Simulation summary

| compound | space group | case | theory | remark | result |
|---|---|---|---|---|---|
| F2O4SeSr2 | C2/c, #15 | - | r²SCAN | - | compression modulus 69 GPa |
| rock-salt YN | Fm-3m | - | the Wannier-Mott model (on r2SCAN's masses and permittivity) | - | E_b (Wannier-Mott) 0.020 eV; Wannier-Mott exciton radius 38.5 Å |
| Nb2V3As2 | C2/m | - | r²SCAN | - | G-modulus 77.7 GPa; Young's modulus 205 GPa; ν 0.32; calculated density 7.61 g/cm³; hydrostatic bulk modulus 185 GPa; universal anisotropy index (5G_V/G_R + K_V/K_R − 6) 0.80 |
| La2MgPtO6 | P21/c | O vacancy, site 4e at 0.34 0.21 0.04, in the growth that favours it most | r2SCAN with HSE06 band edges | further charges may be stable | formation energy (E_F = E_g/2) 1.75 eV |
| BMoTi (101) surface | Cmcm, #63 | - | r²SCAN | - | surface energy per unit area 2.90 J/m2 |
| amorphous Y2O3 | - | interstitial Ag | HSE06 | this method missed its lab check; a learned potential made the glass; only 2 of 5 sites gave a value | site-to-site standard deviation of the vertical transition level (+1 → 0) relative to the valence band maximum 0.50 eV |
| Cu2Pt3Zn4 | C2/m, #12 | - | r²SCAN | - | plasma energy ħω_p 6.48 eV; rms band velocity at the Fermi level 8.82 ×10⁵ m/s; product of electrical resistivity ρ and carrier mean free path λ 10.6 ×10⁻¹⁶ Ω m²; lowest free-carrier plasma energy 5.64 eV; ħω_p (max) 7.32 eV; ρ × λ (best axis) 8.42 ×10⁻¹⁶ Ω m² |
| Fe2GaRh5 | Pbam, #55 | - | r²SCAN | - | cell volume per atom 13.6 Å3/atom |
| bismuth disulfide | C2/m, #12 | - | r2SCAN+rVV10 | - | electron effective mass along b 0.18 m0; m_e* (9° from a*) 0.40 m0; electron effective mass at 9° from the c axis 3.4 m0 |
| SnSe2 on ZrNBr | - | - | HSE06 with r2SCAN's spin-orbit shift | - | theoretical band gap E_g of ZrNBr 2.579 eV; theoretical band gap E_g of SnSe2 1.452 eV |
| NiPd | Cmcm, #63 | - | r²SCAN | - | Ni local moment 0.95 Bohr magnetons; Pd local moment 0.24 Bohr magnetons |
| Ga3Sn5 | P4/mmm, #123 | - | r²SCAN | - | ħω_p (intraband, unscreened) 10.77 eV; minimum Drude plasma frequency over polarization directions 10.49 eV; lowest plasmon excitation energy 13.47 eV; plasmonic figure of merit −ε′/ε″ at 633 nm 2.7; opaque-surface solar absorptance α_sol 11 %; visible light transmittance of a 10 nm film 13 % |
| low-temperature covellite (copper monosulfide) | - | CB electrons | HSE06 with spin–orbit coupling | - | thermopower S with 1e+18 carriers/cm³ at 600 K 10 uV/K; thermopower S with 1e+19 carriers/cm³ at 600 K 10 uV/K; thermopower S with 1e+20 carriers/cm³ at 600 K 11 uV/K; thermopower S with 1e+21 carriers/cm³ at 600 K 14 uV/K |
| Br6K4Sn | R-3c, #167 | - | HSE06 | - | theoretical energy gap 4.07 eV |
| Mo3Cu deposited on a-SiO2 | - | - | r2SCAN with HSE06 band edges | a learned potential made the glass; doubtful | p-type Schottky barrier 5.346 eV |
| RbAlSbH | R3m | neutral H vacancy, 32-atom cell, from the pure elements | PBEsol | - | E_f 1.09 eV |